Calculated properties

crystal; symmetry; system; method; remark; result
Ag2MgSiTe4; #121; migration of the silver interstitial, ion charge: 1, path: the easiest; r2SCAN+rVV10 on a learned potential's paths; -; activation barrier for hopping 0.20 eV
SnO2 (tin dioxide); #136; migration of the antimony interstitial, rutile, q=+3; r2SCAN; -; "ΔEm ([1 -1 0] direction) 1.44 eV; upper bound on the 3D migration barrier 1.73 eV"
GaP (gallium phosphide); #216; vacancy-assisted diffusion of substitutional scandium on gallium sites, zinc-blende, q=-3; r2SCAN; -; "Em (3D) 2.14 eV; maximum E_saddle among steps that move the dopant 0.34 eV"
SiO2 (silica); -; migration of the carbon interstitial, α-quartz, q=0; CCSD(T) embedded in RPA+; "The r2SCAN search in 72 sites also met a path whose top is at only about 2.5 eV; The lowest form's or the saddle's largest moves, in the smaller cell and then in HSE06, add up to over 0.8 Å, so HSE06's value is less sure; In earlier runs, with structures that HSE06 relaxed itself, its barrier was 3.09 eV, so r2SCAN's may not suit this or the later methods; this method missed its lab check"; Em (3D) 3.35 eV
Al2O3 (alumina); -; migration of the molybdenum interstitial, corundum, q=+2, unpaired electrons: 2; RPA+ on r2SCAN's orbitals; "1 of the search's elastic bands or relaxations gave no result, which could hide a lower path; this method missed its lab check"; barrier height for migration in the [0 0 1] direction 3.54 eV
C (carbon); -; migration of the hafnium interstitial, diamond-cubic, q=+1, unpaired electrons: 1; HSE06; In r2SCAN a form with the displaced host atom further from the guest, or the host further rearranged, lies up to 1.2 eV below the lowest compact form; Em (3D) 2.50 eV
La2O3 (lanthanum oxide); -; migration of the silicon interstitial, hexagonal, q=0; RPA+ on r2SCAN's orbitals; this method missed its lab check; E_mig (within the (0 0 1) plane) 1.07 eV
Sc2O3 (scandium oxide); #206; migration of the iron interstitial, bixbyite, q=+1, unpaired electrons: 3; r2SCAN; -; Em (3D) 1.28 eV